Computed values

r2SCAN meta-GGA run on zinc oxide (ZnO) (space group Pmmn) finished: heat of formation = -1.55 eV per atom; vs lab value: ZnO (hexagonal, P63mc): formation enthalpy = -1.816 eV/atom (298 K)
r2SCAN meta-GGA run on Al6 Fe6 La1 (space group Immm) finished: heat of formation = -0.26 eV per atom
r2SCAN+U run on O31 Sr16 V8 (space group P1) finished: heat of formation = -2.98 eV per atom
r2SCAN meta-GGA run on As6 Hf4 Ru7 (space group Im-3m) finished: heat of formation = -0.71 eV per atom
r2SCAN+rVV10 run on La2 Sn1 Te1 (space group C2/c) finished: heat of formation = -1.43 eV per atom
r2SCAN meta-GGA run on Au1 Hf2 Pt1 (space group P2_1/m) finished: heat of formation = -0.88 eV per atom
r2SCAN+U run on Ba4 Mg2 Mn1 Mo2 O18 Sr2 Zr1 (space group Immm) finished: heat of formation = -2.92 eV per atom
r2SCAN meta-GGA run on La1 O14 Ta5 (space group Pmma) finished: heat of formation = -3.24 eV per atom
DFT (PBEsol) run on Ba3 O1 S2 (space group P-3m1) finished: heat of formation = -2.24 eV per atom
DFT (PBEsol) run on antifluorite Be2Si finished: heat of formation = 0.23 eV per atom
r2SCAN meta-GGA run on FeNi2Ge3 (space group Pnma) finished: heat of formation = -0.14 eV per atom
r2SCAN meta-GGA run on Tl3As2F9 (space group P-3m1) finished: heat of formation = -2.05 eV per atom
r2SCAN+rVV10 run on Cl6 Ga2 Mg1 (space group C2/c) finished: heat of formation = -1.52 eV per atom
r2SCAN+rVV10 run on RbAmS2 (space group P63/mmc) finished: heat of formation = -1.88 eV per atom
r2SCAN meta-GGA run on Na1 Rb1 Se2 Zn1 (space group I-4m2) finished: heat of formation = -1.09 eV per atom
HSE06 hybrid DFT run on Al2 As4 Hg1 Si1 (space group I-42m) finished: heat of formation = -0.34 eV per atom
rVV10 run on Ge1 Te4 Zr1 (space group Cmc2_1) finished: heat of formation = -0.47 eV per atom
DFT (PBEsol) run on Cu1 F2 O2 Pb2 (space group I4/mmm) finished: heat of formation = -1.44 eV per atom
r2SCAN meta-GGA run on Al15 Au1 Ga4 La5 (space group I4mm) finished: heat of formation = -0.52 eV per atom
r2SCAN meta-GGA run on K2 O21 V8 (space group C2/m) finished: heat of formation = -2.51 eV per atom
r2SCAN+rVV10 run on Am1 Cl4 Zn1 (space group I4_1/a) finished: heat of formation = -2.01 eV per atom
r2SCAN meta-GGA run on Al1 B4 Mn3 (space group Pmmm) finished: heat of formation = -0.39 eV per atom
r2SCAN meta-GGA run on Co4 Mg1 Sc5 (space group R-3m) finished: heat of formation = -0.20 eV per atom
r2SCAN+rVV10 run on Au1 Bi1 Pd2 (space group P4/mmm) finished: heat of formation = -0.12 eV per atom
r2SCAN+rVV10, corrected for spin-orbit coupling run on wurtz-kesterite Li2ZnSnSe4 finished: heat of formation = -0.93 eV per atom
r2SCAN meta-GGA run on F8 Na3 Tc1 (space group Pm-3m) finished: heat of formation = -2.67 eV per atom
r2SCAN meta-GGA run on La2RuGe (space group P21/m) finished: heat of formation = -0.58 eV per atom
r2SCAN+U run on Lu2Co(SO4)2(TeO3)2 (space group P-1) finished: heat of formation = -2.12 eV per atom
r2SCAN meta-GGA run on Fe1 Hf1 Sn1 (space group Cmcm) finished: heat of formation = -0.14 eV per atom
r2SCAN+rVV10 run on Ag1 Br6 Ir1 Tl1 (space group P312) finished: heat of formation = -0.44 eV per atom
DFT (PBEsol) run on Zr4HfAlN6 (space group C2/m) finished: heat of formation = -1.42 eV per atom
r2SCAN meta-GGA run on Al8 C31 Ti24 (space group P4/mmm), ISPIN = 1 finished: heat of formation = -0.58 eV per atom